Computed values

When iron at the gallium position in SrGaAlS$_4$ (strontium gallium aluminum sulfide) (#125) (growth conditions giving the lowest defect formation energy) is calculated with r²SCAN with HSE06 band edges, the formation energy at the VBM for charge state +2 is 0.06 eV, the formation energy at the VBM for charge state +1 is -0.14 eV, the formation energy at the VBM for charge state 0 is 0.30 eV, the formation energy at the VBM for charge state -1 is 2.75 eV and the formation energy at the VBM for charge state -2 is 6.97 eV.
We ran r²SCAN with HSE06 band edges on an oxygen self-interstitial in M-type LuO$_4$Ta (#15) (growth conditions giving the lowest defect formation energy) (remark: further charges may be stable) and found that its formation energy at the VBM for charge state +2 is 1.47 eV, its formation energy at the VBM for charge state +1 is 1.95 eV, its formation energy at the VBM for charge state 0 is 2.83 eV, its formation energy at the VBM for charge state -1 is 5.67 eV and its formation energy at the VBM for charge state -2 is 8.43 eV.
We ran r²SCAN with HSE06 band edges on lithium at the strontium position in H$_8$O$_8$PtSr$_2$ (#14) (growth conditions giving the lowest defect formation energy) (remark: further charges may be stable) and found that its formation energy at the VBM for charge state 0 is 1.65 eV and its formation energy at the VBM for charge state -1 is 3.15 eV.
We ran r²SCAN with HSE06 band edges on a lithium interstitial defect in PtS (platinum sulfide) (#131) (growth conditions giving the lowest defect formation energy) and found that its formation energy at the VBM for charge state +1 is -0.34 eV and its formation energy at the VBM for charge state 0 is 1.30 eV.
When a zirconium vacancy in 1T-S$_2$Zr (growth conditions giving the lowest defect formation energy) is calculated with r²SCAN+rVV10 with HSE06 band edges (remark: further charges may be stable), the formation energy at the VBM for charge state -4 is 8.45 eV.
We ran r²SCAN with HSE06 band edges on S vacancy in chalcopyrite CuAlS2 (I-42d) (in the growth that favours it most) and found that its formation energy at the VBM for charge state +2 is 1.09 eV, its formation energy at the VBM for charge state 0 is 2.21 eV, its formation energy at the VBM for charge state -1 is 4.44 eV, its formation energy at the VBM for charge state -2 is 7.67 eV and its formation energy at the VBM for charge state -3 is 11.52 eV.
We ran r²SCAN with HSE06 band edges on fluorine at the sulfur position in perovskite CaS$_3$Zr (4c site (0.46, 0.25, 0.63), most favorable growth conditions for this defect) and found that its formation energy at the VBM for charge state +1 is -0.79 eV and its formation energy at the VBM for charge state 0 is 1.24 eV.
When a calcium self-interstitial in CaSnO$_3$ (calcium tin oxide) (#148) (growth conditions giving the lowest defect formation energy) is calculated with r²SCAN with HSE06 band edges, the formation energy at the VBM for charge state +2 is -3.69 eV and the formation energy at the VBM for charge state 0 is 4.90 eV.
We ran r²SCAN with HSE06 band edges on Cl on O's site in beta-MgMoO4 (C2/m) (site 8j at 0.14 0.36 0.61, in the growth that favours it most) and found that its formation energy at the VBM for charge state +1 is -1.92 eV, its formation energy at the VBM for charge state 0 is 1.42 eV and its formation energy at the VBM for charge state -1 is 6.07 eV.
We ran r²SCAN with HSE06 band edges on chlorine at the sulfur position in P$_2$S$_6$Zn (#15) (8f site at (0.11, 0.09, 0.59), most favorable growth conditions for the defect) and found that its formation energy at the VBM for charge state +1 is -0.48 eV, its formation energy at the VBM for charge state 0 is 1.35 eV and its formation energy at the VBM for charge state -1 is 2.68 eV.
We ran r²SCAN+rVV10 with HSE06 band edges on tin at the bismuth position in BiIO$_4$ (#29) (chemical potentials set by the host's decomposition products) (remark: further charges may be stable) and found that its formation energy at the VBM for charge state 0 is 3.25 eV and its formation energy at the VBM for charge state -1 is 5.52 eV.
We ran r²SCAN+rVV10 with HSE06 band edges on phosphorus at the silicon position in CuLa$_3$Se$_7$Si (#173) (growth conditions giving the lowest defect formation energy) (remark: further charges may be stable) and found that its formation energy at the VBM for charge state +1 is -0.72 eV, its formation energy at the VBM for charge state -1 is 2.30 eV, its formation energy at the VBM for charge state -2 is 4.62 eV and its formation energy at the VBM for charge state -3 is 7.13 eV.